Formula & Symmetry & Functional & Result \\
\hline
ZrTi7N4 & Cm, no. 8 & PET-OMat-S (machine-learned potential) & unit cell volume 310.5 Å³; number of formula units Z 2 \\
TlBi & Pm-3m, no. 221 & r2SCAN meta-GGA & unit cell volume (Z = 1) 61.66 Å³ \\
CsRbCaI4 & I4mm, no. 107 & r2SCAN meta-GGA & conventional cell volume (14 atoms) 707.9 Å³ \\
AlMo5 & Cmmm, no. 65 & SevenNet-l3i5 (machine-learned potential) & unit-cell volume 188.2 Å³; number of atoms in the cell 12; volume per atom 15.68 Å³ \\